DFT results

[r2SCAN] YPt₂Al₂ (No. 129): net moment = 0.00 μB/formula unit
[r2SCAN+rVV10] Cu₂VTe₃ (No. 11): magnetic moment = 0.00 μB per formula unit
[r2SCAN+rVV10] CaMg₂Sn₂ (No. 164): total magnetic moment per formula unit = 0.00 μB
[r2SCAN] lithium aluminium oxide (LiAlO₂) (No. 227): total magnetic moment per formula unit = 0.00 μB
[r2SCAN] Mg₅Au₂ (No. 72): total magnetic moment per formula unit = 0.00 μB
[r2SCAN] U₃Si₂C₂ (No. 139): magnetic moment per formula unit = 5.32 μB
[r2SCANh] AgCd₂GaS₄ (No. 31): total spin moment = 0.00 μB per formula unit
[r2SCAN+rVV10] AcCuTe2 (R-3m): magnetic moment per formula unit = 0.00 μB
[r2SCAN+SOC] L12 Fe₃Pt: total magnetic moment per formula unit = 9.32 Bohr magnetons
[r2SCAN] MgHf₄Se₈ (No. 166): net moment = 0.00 μB/formula unit
[r2SCAN] AgGe₂P₃ (No. 36): net moment = 0.00 μB/formula unit
[HSE06] calcium lanthanum sulphide (CaLa₂S₄) (No. 122): magnetic moment = 0.00 μB/formula unit
[r2SCAN] RbSrBiO3 (P63): net moment per formula unit = 0.00 μB
[r2SCAN] IrPd3Sb4 (P-3m1): magnetic moment per formula unit = 0.00 μB
[PBEsol] FeCo₃PtNi₃ (No. 115) (remark: another spin order may be lower): net moment per formula unit = 9.99 μB
[r2SCAN+rVV10] ScGeTe₃ (No. 148): magnetic moment = 0.00 μB/formula unit
[r2SCAN] KCuO (No. 63): total spin moment per formula unit = 0.00 μB
[r2SCAN] K₂SrBe₂F₈ (No. 166): magnetic moment = 0.00 μB/formula unit
[r2SCAN+rVV10] germanium disulphide (GeS₂) (No. 180): magnetic moment = 0.00 μB per formula unit
[r2SCAN] HfTeSe (No. 62): magnetic moment = 0.00 μB/formula unit
[r2SCAN] LiSr₃Os₂O₉ (No. 164): total magnetic moment per formula unit = 0.00 Bohr magnetons
[HSE06] RbCuHfTe₃ (No. 11): M_tot = 0.00 μB per formula unit
[PBEsol0] Ca₂FeO₃ (No. 164): total spin moment = 4.00 μB/formula unit
[r2SCAN] KNaGa₂Al₂ (No. 99): total spin moment = 0.00 μB per formula unit
[r2SCAN] DyFeSi₃ (No. 107) (remark: 4f moments left out): M_tot = 0.00 μB per formula unit
[PBEsol+U] GdSn (Pm-3m) (remark: another spin order may be lower): magnetic moment = 7.63 μB per formula unit
[r2SCAN] Yb₂MoN₄ (No. 14) (remark: the magnetic order is undecided): total spin moment = 1.50 μB/formula unit
[r2SCAN] Mg2Mo3F15 (P2/m): magnetic moment = 0.00 μB per formula unit
[r2SCAN] FeCo₄Sn (No. 12) (remark: another spin order may be lower): net magnetic moment = 8.85 μB/formula unit
[HSE06] CsSn₂(AsO₄)₃ (No. 167): magnetic moment per formula unit = 0.00 μB
[r2SCAN] Ti₃Re₂Au (No. 123): net magnetic moment = 0.00 μB per formula unit
[r2SCAN] Ba2Zn2GaGe (P-6m2): total magnetic moment per formula unit = 0.21 μB